DFT results

r2SCAN+U predicts that WSnFeO6 (C2/c) has a net moment of 0.00 μB/atom. r2SCAN+U predicts that NiTl2GeO6 (C2/m) has a net moment of 0.00 μB/atom. r2SCANh predicts that Rb4As2S5 (Cm) has a net moment of 0.00 μB/atom. r2SCANh gives CdHfP2 (P3m1) a net moment of 0.00 μB/atom. r2SCAN meta-GGA predicts that PbPu(BO3)2 (R-3) has a net moment of 0.40 μB/atom. r2SCAN meta-GGA predicts that Gd3GaO (Pm-3m) (-3.6% uniaxial strain along [001], other dimensions held) (remark: not the ground state) has a net moment of 4.42 μB/atom. r2SCAN meta-GGA gives TcCuO4Br (P-1) a net moment of 0.00 μB/atom. r2SCAN meta-GGA predicts that Tl2ZnSnS4 (I-42m) has a net moment of 0.00 μB/atom.